Computed values

Sc3MgC (C2/m) by r2SCAN meta-GGA → nearest neighbours (Sc–C) 2.18 Å, nearest neighbours (Sc–Mg) 3.17 Å
MnMgF4 (#65) by r2SCAN+U → nearest neighbours (Mg–F) 1.97 Å, nearest neighbours (Mn–F) 2.11 Å
Pd6BaO12 (#12) by r2SCAN meta-GGA → nearest neighbours (Pd–O) 1.98 Å, nearest neighbours (Ba–O) 2.73 Å
CoFe7 (#47) by r2SCAN meta-GGA → nearest neighbours (Fe–Co) 2.44 Å, nearest neighbours (Fe–Fe) 2.46 Å
CaLa3Ni14 (R3m) by r2SCAN meta-GGA → nearest neighbours (Ni–Ni) 2.43 Å, nearest neighbours (Ca–Ni) 2.87 Å, nearest neighbours (La–Ni) 2.87 Å
RbRhIO6 (P312) by r2SCAN meta-GGA → nearest neighbours (I–O) 1.91 Å, nearest neighbours (Rh–O) 1.99 Å, nearest neighbours (Rb–O) 2.88 Å
TaW (Fd-3m) by r2SCAN meta-GGA → nearest neighbours (Ta–Ta) 2.79 Å, nearest neighbours (Ta–W) 2.79 Å
LaBa5Se6 (#12) by r2SCAN+rVV10 → nearest neighbours (La–Se) 3.09 Å, nearest neighbours (Ba–Se) 3.24 Å
Ba3Cu2O5 (Immm) by r2SCAN meta-GGA → nearest neighbours (Cu–O) 1.93 Å, nearest neighbours (Ba–O) 2.67 Å
Au12Pd5La2 (#166) by r2SCAN meta-GGA → nearest neighbours (Pd–Au) 2.73 Å, nearest neighbours (Au–Au) 2.75 Å, nearest neighbours (Pd–Pd) 2.85 Å, nearest neighbours (La–Pd) 2.97 Å
C6H6S6 (#14) by r2SCAN+rVV10 → nearest neighbours (C–H) 1.09 Å, nearest neighbours (C–S) 1.73 Å
Zn5Hf4Sc (#123) by r2SCAN meta-GGA → nearest neighbours (Hf–Zn) 2.84 Å, nearest neighbours (Sc–Zn) 2.86 Å
PuScTl2Se4 (#10) by r2SCAN+rVV10 → nearest neighbours (Sc–Se) 2.74 Å, nearest neighbours (Pu–Se) 2.89 Å, nearest neighbours (Tl–Se) 3.22 Å
UNa5Se5 (#12) by r2SCAN+rVV10 → nearest neighbours (U–Se) 2.73 Å, nearest neighbours (Na–Se) 2.80 Å
Zn6Sm2Ge3 (#189) by r2SCAN meta-GGA → nearest neighbours (Zn–Zn) 2.48 Å, nearest neighbours (Zn–Ge) 2.49 Å, nearest neighbours (Sm–Ge) 3.10 Å
Hg2CaCs3Br9 (#164) by r2SCAN+rVV10 → nearest neighbours (Hg–Br) 2.77 Å, nearest neighbours (Ca–Br) 2.83 Å, nearest neighbours (Cs–Br) 3.93 Å
IrRuYbGe2 (#119) by r2SCAN meta-GGA → nearest neighbours (Ir–Ge) 2.43 Å, nearest neighbours (Ru–Ge) 2.43 Å, nearest neighbours (Yb–Ge) 3.23 Å
BiGe5Te4 (#139) by r2SCAN+rVV10 → nearest neighbours (Bi–Ge) 2.95 Å, nearest neighbours (Ge–Te) 2.95 Å
Pt5Mn (#12) by r2SCAN meta-GGA → nearest neighbours (Mn–Pt) 2.71 Å, nearest neighbours (Pt–Pt) 2.74 Å
Sc6SnGe2Te3 (C2/m) by r2SCAN meta-GGA → nearest neighbours (Sc–Ge) 2.73 Å, nearest neighbours (Sc–Sn) 2.86 Å, nearest neighbours (Sc–Te) 2.93 Å
Ag9Rh4La11 (#65) by r2SCAN meta-GGA → nearest neighbours (La–Rh) 2.84 Å, nearest neighbours (Ag–Ag) 3.03 Å, nearest neighbours (Rh–Ag) 3.05 Å, nearest neighbours (La–Ag) 3.21 Å
NpNaRbBr6 (#163) by r2SCAN+rVV10 → nearest neighbours (Np–Br) 2.77 Å, nearest neighbours (Na–Br) 2.93 Å, nearest neighbours (Rb–Br) 3.36 Å
Pt2ZnSe3 (#164) by r2SCAN meta-GGA → nearest neighbours (Pt–Se) 2.46 Å, nearest neighbours (Zn–Pt) 2.68 Å
LiTl2CoF6 (Immm) by r2SCAN+U → nearest neighbours (Co–F) 1.92 Å, nearest neighbours (Li–F) 2.11 Å, nearest neighbours (Tl–F) 2.89 Å
IrCoCaP2 (#119) by r2SCAN meta-GGA → nearest neighbours (Co–P) 2.32 Å, nearest neighbours (Ir–P) 2.32 Å, nearest neighbours (Ca–P) 3.05 Å
Sn2AuLa6 (#189) by r2SCAN meta-GGA → nearest neighbours (La–Au) 3.13 Å, nearest neighbours (La–Sn) 3.34 Å
KN3O4 (#14) by r2SCAN meta-GGA → nearest neighbours (N–O) 1.23 Å, nearest neighbours (N–N) 1.35 Å, nearest neighbours (K–O) 2.81 Å
NaH2SeI (#51) by r2SCAN+rVV10 → nearest neighbours (H–Se) 1.48 Å, nearest neighbours (H–I) 2.79 Å, nearest neighbours (Na–Se) 3.03 Å
Ti (Fm-3m) by r2SCAN meta-GGA → nearest neighbours (Ti–Ti) 2.91 Å
C5H7N3OS (#2) by r2SCAN+rVV10 → nearest neighbours (H–O) 0.99 Å, nearest neighbours (C–H) 1.09 Å, nearest neighbours (C–N) 1.17 Å, nearest neighbours (C–S) 1.75 Å
MgNiAl4 (Cmcm) by r2SCAN meta-GGA → nearest neighbours (Ni–Al) 2.36 Å, nearest neighbours (Al–Al) 2.71 Å, nearest neighbours (Mg–Ni) 2.74 Å
CeLa2Cs2S6 (#12) by r2SCAN+rVV10 → nearest neighbours (Ce–S) 2.73 Å, nearest neighbours (La–S) 2.89 Å, nearest neighbours (Cs–S) 3.52 Å